First-principles data

the actinium iridium bromide Ac<sub>2</sub>IrBr (space group R-3m, rhombohedral) was studied in r²SCAN+rVV10, where its density of states at the Fermi level equals 0.26 per eV per atom.

intermetallic MoCrMnGa (space group F-43m, cubic) was studied in r2SCAN meta-GGA, where its density of states at the Fermi level equals 0.87 per eV per atom.

the cobalt aluminum silicide Co<sub>3</sub>AlSi<sub>5</sub> (space group C2/c, monoclinic) was studied in r2SCAN meta-GGA, where its density of states at the Fermi level equals 0.43 per eV per atom.

Within r2SCAN meta-GGA, the yttrium nickel silicide YNiSi<sub>3</sub> (space group Cmmm, orthorhombic) is found to have a density of states at the Fermi level of 0.24 per eV per atom.

intermetallic La<sub>3</sub>Ag<sub>8</sub>Zn<sub>3</sub> (space group C2/m, monoclinic) was studied in r2SCAN meta-GGA, where its density of states at the Fermi level equals 0.56 per eV per atom.

intermetallic CaZn<sub>11</sub>Al (space group C2/m, monoclinic) was studied in r2SCAN meta-GGA, where its density of states at the Fermi level equals 0.21 per eV per atom.

intermetallic Y<sub>2</sub>FeAl<sub>3</sub> (space group P6<sub>3</sub>/mmc, hexagonal) was studied in r2SCAN meta-GGA, where its density of states at the Fermi level equals 0.64 per eV per atom.

the barium palladium tin arsenide Ba<sub>2</sub>Pd<sub>6</sub>SnAs (space group R-3m, rhombohedral) was studied in r2SCAN meta-GGA, where its density of states at the Fermi level equals 0.43 per eV per atom.

Within r2SCAN meta-GGA, intermetallic Ba<sub>4</sub>MgAg (space group P4/mmm, tetragonal) is found to have a density of states at the Fermi level of 0.86 per eV per atom.

TiCu3Zn (space group Cmcm) was studied in r2SCAN meta-GGA, where its density of states at the Fermi level equals 0.28 per eV per atom.

intermetallic VW (space group P2<sub>1</sub>/m, monoclinic) was studied in r2SCAN meta-GGA, where its density of states at the Fermi level equals 0.90 per eV per atom.

intermetallic CoNi (space group I4<sub>1</sub>/amd, tetragonal) was studied in r2SCAN meta-GGA, where its density of states at the Fermi level equals 0.76 per eV per atom.

Within r²SCAN+rVV10, intermetallic BaCu (space group P6<sub>3</sub>/mmc, hexagonal) is found to have a density of states at the Fermi level of 0.51 per eV per atom.

Within r2SCAN meta-GGA, Ca2Ni4GaSi3 (space group P-4m2) is found to have a density of states at the Fermi level of 0.57 per eV per atom.

Zr3PdS (space group Cmcm) was studied in r2SCAN meta-GGA, where its density of states at the Fermi level equals 0.72 per eV per atom.

the strontium calcium copper silicide SrCa<sub>2</sub>Cu<sub>2</sub>Si<sub>2</sub> (space group R-3m, rhombohedral) was studied in r2SCAN meta-GGA, where its density of states at the Fermi level equals 0.32 per eV per atom.